Simulation summary

Calculations on the MoRh2Zn(110) surface (space group P4/mmm) (5.9 Å film) with r2SCAN yield a mean distance to the nearest neighbour of 2.625 Å, a distance between the film's outermost nuclei of 4.329 Å and a shortest distance between two atoms of 2.586 Å.
With r2SCAN, we obtain for the Y5PtS4(100) surface (space group I4/mmm) (3.9 Å film) a mean distance to the nearest neighbour of 2.643 Å, a distance between the film's outermost nuclei of 2.202 Å and a shortest distance between two atoms of 2.605 Å.
Calculations on Sb4AlN5 (space group R3m) (on the lattice of In4AlN5) with r2SCAN yield a mean distance to the nearest neighbour of 2.076 Å and a mean distance from the Sb site to its 4 nearest neighbours of 2.311 Å.
With r2SCAN, we obtain for the ZrNbGa(100) surface (space group I4/mmm) (5.7 Å film) a mean distance to the nearest neighbour of 2.721 Å, a distance between the film's outermost nuclei of 3.861 Å and a shortest distance between two atoms of 2.665 Å.
Calculations on Na2CrO4 (space group R-3) (+1% biaxial strain in the (0001) plane, other dimensions held) with r2SCAN yield a mean distance to the nearest neighbour of 1.827 Å, a shortest distance from O to its first shell of neighbours of 1.638 Å and a longest distance from O to its first shell of neighbours of 1.650 Å.
Calculations on the (100) surface of MgAg2Cu (space group I-4m2) (3.9 Å film) with r2SCAN yield a mean distance to the nearest neighbour of 2.648 Å, a distance between the film's outermost nuclei of 2.457 Å and a shortest distance between two atoms of 2.593 Å.
With r2SCAN, we obtain for the (010) surface of ScTeSe (space group Cmcm) (14.5 Å film) a mean distance to the nearest neighbour of 2.769 Å, a distance between the film's outermost nuclei of 13.60 Å and a shortest distance between two atoms of 2.654 Å.
Calculations on RbBr (space group R3m) (on the lattice of RbCl) with HSE06 yield a mean distance to the nearest neighbour of 3.322 Å and a mean distance from the Br site to its 6 nearest neighbours of 3.333 Å.
With r2SCAN, we obtain for Sr3MoO6 (space group P2_1/c) (+2% biaxial strain in the (100) plane, other dimensions held) a mean distance to the nearest neighbour of 2.108 Å, a shortest distance from O to its first shell of neighbours of 1.936 Å and a longest distance from O to its first shell of neighbours of 1.955 Å.
Calculations on TiTeHI (space group R3m) (on the lattice of TiSeHI) with HSE06+D3 yield a mean distance to the nearest neighbour of 2.385 Å and a mean distance from the Te site to its 6 nearest neighbours of 2.731 Å.
With r2SCAN, we obtain for CdBeZn2S4 (space group P3m1) (+6.75% shear strain between [1-100] and [0001]) a mean distance to the nearest neighbour of 2.271 Å, a shortest distance from Zn to its first shell of neighbours of 2.310 Å and a longest distance from Zn to its first shell of neighbours of 2.341 Å.
Calculations on the Pb3Sn2SeTe4(100) surface (space group I4/mmm) (8.9 Å film) with HSE06 yield a mean distance to the nearest neighbour of 2.977 Å, a distance between the film's outermost nuclei of 7.594 Å and a shortest distance between two atoms of 2.868 Å.
With r2SCAN, we obtain for the Hf3SiC(110) surface (space group Cmcm) (13.0 Å film) a mean distance to the nearest neighbour of 2.319 Å, a distance between the film's outermost nuclei of 11.89 Å and a shortest distance between two atoms of 2.090 Å.
With HSE06, we obtain for Ag2ZnSnS3Te (space group Cm) (+1.5% shear strain between [100] and [010]) a mean distance to the nearest neighbour of 2.461 Å, a shortest distance from Ag to its first shell of neighbours of 2.549 Å and a longest distance from Ag to its first shell of neighbours of 2.792 Å.
With r2SCAN, we obtain for ZrNiGe (space group Pnma) (+2% uniaxial strain along [010], other dimensions held) a mean distance to the nearest neighbour of 2.544 Å, a shortest distance from Zr to its first shell of neighbours of 2.776 Å and a longest distance from Zr to its first shell of neighbours of 3.465 Å.
With PBEsol, we obtain for LaCoCd5 (space group P4/mmm) (on the lattice of LaCoIn5) a mean distance to the nearest neighbour of 2.851 Å and a mean distance from the Cd site to its first shell of neighbours of 3.008 Å.
Calculations on CsRbMg3SiAs4 (space group P2) (+4.5% shear strain between [010] and [100]) with r2SCAN yield a mean distance to the nearest neighbour of 2.743 Å, a shortest distance from Mg to its first shell of neighbours of 2.597 Å and a longest distance from Mg to its first shell of neighbours of 3.063 Å.
With HSE06, we obtain for Cs2PdF6 (space group Fm-3m) (on the lattice of Fr2PdF6) a mean distance to the nearest neighbour of 2.224 Å and a mean distance from the Cs site to its 12 nearest neighbours of 3.320 Å.
Calculations on TaPt6Sn (space group P4/mmm) (on the lattice of TaPt6Ga) with r2SCAN yield a mean distance to the nearest neighbour of 2.745 Å and a mean distance from the Sn site to its 12 nearest neighbours of 2.827 Å.
With PBEsol, we obtain for the YInSnBr6(11-20) surface (space group P312) (7.4 Å film) a mean distance to the nearest neighbour of 2.729 Å, a distance between the film's outermost nuclei of 6.429 Å and a shortest distance between two atoms of 2.652 Å.
With HSE06, we obtain for MgPb4SSe4 (space group I4/m) (+1% biaxial strain in the (001) plane, other dimensions held) a mean distance to the nearest neighbour of 2.842 Å, a shortest distance from S to its first shell of neighbours of 2.925 Å and a longest distance from S to its first shell of neighbours of 3.045 Å.
With r2SCAN, we obtain for SrNiAuZn (space group R3m) (on the lattice of SrNiCuZn) a mean distance to the nearest neighbour of 2.614 Å and a mean distance from the Au site to its 6 nearest neighbours of 2.582 Å.